With SCAN, we obtain for barium titanium trisulfide (Pm-3m, No. 221) a unit cell volume (5 atoms) of 112.0 Å³. Calculations on NiCuAl (P3m1, No. 156) with SevenNet-0 (machine-learned potential) yield a unit cell volume of 75.28 Å³ and a number of atoms in the cell of 6. Calculations on MgYPdAg (F-43m, No. 216) with LAK yield a unit cell volume of 339.5 Å³ and a number of formula units Z of 4. With r²SCAN, we obtain for Bi3PtGe2O11 (Pnnn) a unit cell volume (68 atoms) of 792.2 Å³. Calculations on silver aluminum disulfide (P3m1, No. 156) with PBEsol yield a unit cell volume of 71.50 Å³, a number of atoms in the cell of 4 and a volume per atom of 17.88 Å³. Calculations on Hf11WN16 (P-4) with HSE06 yield a unit cell volume (56 atoms) of 603.1 Å³. Calculations on Li3LuI6 (C2/m, No. 12) with r²SCAN+rVV10 yield a unit cell volume of 644.6 Å³ and a number of formula units Z of 2. Calculations on orthorhombic perovskite ScVO3 with r²SCAN yield a unit cell volume (20 atoms) of 203.6 Å³. Calculations on SnSiO4 (P321, No. 150) with rigid-ion Morse (force field) yield a unit cell volume of 243.0 Å³, a number of formula units Z of 2 and a volume per atom of 20.25 Å³. Calculations on CdInSbSe (R3m, No. 160) with rMS-RPBEl yield a unit cell volume (hexagonal axes) of 395.2 Å³, a number of atoms in the cell of 12 and a volume per atom of 32.93 Å³. With PBEsol, we obtain for MnGe4S5 (I4, No. 79) (remark: not the ground state) a unit cell volume of 371.7 Å³, a number of formula units Z of 2 and a volume per atom of 18.59 Å³. Calculations on gamma-cuprous iodide (F-43m, No. 216) with PET-MAD-S 1.6+D3(BJ) (machine-learned potential) yield a unit cell volume (Z = 4) of 212.8 Å³. Calculations on InAl2As3 (P3m1, No. 156) with PBEsol yield a unit cell volume of 147.4 Å³ and a number of formula units Z of 1. Calculations on GaCu2InO4 (P-3m1, No. 164) with r²SCAN+D3(BJ) yield a unit cell volume of 97.10 Å³ and a number of atoms in the cell of 8. With PBEsol, we obtain for Ca2Pt2Sn (Immm) a unit cell volume of 220.9 Å³, a number of atoms in the cell of 10 and a volume per atom of 22.09 Å³. Calculations on Zn4S2SeTe (P3m1, No. 156) with MACE-MPA-0 (machine-learned potential) yield a unit cell volume (8 atoms) of 186.9 Å³ and a volume per atom of 23.37 Å³. With LDA, we obtain for YZn3 (Pm-3m, No. 221) a unit cell volume of 70.37 Å³ and a number of formula units Z of 1. With r²SCAN+rVV10, we obtain for Tl2Te3(PF6)2 (P1, No. 1) a unit cell volume (Z = 1) of 362.7 Å³. With PBEsol+D3(BJ), we obtain for MgCdZnSe3 (Imm2, No. 44) a unit cell volume of 295.5 Å³ and a number of atoms in the cell of 12. With r²SCAN, we obtain for NbZn2Ga (P42/mmc) a unit cell volume of 119.6 Å³ and a number of atoms in the cell of 8. Calculations on ZrTi2H4 (I41/a, No. 88) with r²SCAN yield a unit cell volume of 258.7 Å³ and a number of atoms in the cell of 28. Calculations on MgZnGaAl2 (I4mm, No. 107) with PBEsol yield a unit cell volume (10 atoms) of 179.0 Å³. Calculations on tritin tetranitride (R-3m, No. 166) with PBEsol yield a unit cell volume (hexagonal axes) of 272.4 Å³ and a number of formula units Z of 3. Calculations on W4Ru3Ir (Fmm2, No. 42) with PBEsol yield a unit cell volume of 466.4 Å³ and a number of atoms in the cell of 32. With SevenNet-0 (machine-learned potential), we obtain for monoclinic barium bismuth oxide (C2/m, No. 12) a unit cell volume (20 atoms) of 344.5 Å³. Calculations on CdSnSTe (P4/mmm, No. 123) with r²SCAN yield a unit cell volume (Z = 1) of 106.0 Å³. With PBEsol, we obtain for bcc titanium a unit cell volume (2 atoms) of 32.91 Å³. With PBEsol, we obtain for Mn2Al (I4/mmm) a unit cell volume (Z = 2) of 67.26 Å³. With r²SCAN, we obtain for Hf3ZrOs5Sn (R-3m, No. 166) a unit cell volume (hexagonal axes, Z = 6) of 1024 Å³. With r²SCAN, we obtain for Ta2Re4W (C2/m, No. 12) a unit cell volume (14 atoms) of 220.3 Å³. With BLYP, we obtain for alpha-elemental chromium a unit cell volume of 24.46 Å³ and a number of atoms in the cell of 2. Calculations on Ti2Nb3Re2Cu (R-3m, No. 166) with r²SCAN yield a unit cell volume (hexagonal axes, 24 atoms) of 379.9 Å³.